Computed values

## intermetallic Sc2CrPt9 in P4/mmm, tetragonal
DFT (r2SCAN) results
volume of the unit cell: 186.1 Å³
number of atoms in the cell: 12

## intermetallic MoCd4 in Im-3m, cubic
HISS results
volume of the unit cell (10 atoms): 285.4 Å³

## Mg2Pb2SeTe3 in Fmm2, orthorhombic
DFT-PBE results
volume of the unit cell: 1271 Å³
number of formula units Z: 4

## Cu2GeAs2 in I-42d, tetragonal
DFT (r2SCAN) results
volume of the unit cell: 371.8 Å³
number of atoms in the cell: 20
volume per atom: 18.59 Å³

## γ-P3N5 in Imm2
DFT (r2SCAN) results
volume of the unit cell: 148.9 Å³
number of formula units Z: 2

## intermetallic FePt2Be in I4/mmm, tetragonal
DFT (r2SCAN) results
volume of the unit cell: 104.2 Å³
number of formula units Z: 2

## TaP (tantalum phosphide) in Pnma, orthorhombic
GAM results
remark: doubtful: it relaxed to a cell whose proportions differ from the given one's by over 8%
volume of the unit cell: 114.4 Å³
number of formula units Z: 4

## barium gold arsenide Ba2AuAs in R3m, rhombohedral
DFT-PBEsol results
volume of the unit cell (hexagonal axes, Z = 3): 435.3 Å³

## LiNb13O33 in C2/m
DFT (r2SCAN) results
volume of the unit cell: 1324 Å³
number of formula units Z: 2

## intermetallic Cr2Pd8Cu in C2/m, monoclinic
DFT (r2SCAN) results
volume of the unit cell (22 atoms): 318.8 Å³

## intermetallic BaRh2Sn in P63/mmc, hexagonal
MACE-MPA-0 (machine-learned potential) results
volume of the unit cell: 203.9 Å³
number of formula units Z: 2
volume per atom: 25.49 Å³

## Rb2LiCrI6 in P-3m1
hybrid DFT (HSE06) results
volume of the unit cell: 403.7 Å³
number of formula units Z: 1
volume per atom: 40.37 Å³